With r²SCAN+rVV10, we obtain for the (100) cubic CaSc2O4 surface in #227 a surface semilocal EA of 1.32 eV and a surface ionization potential (semilocal DFT) of 5.63 eV.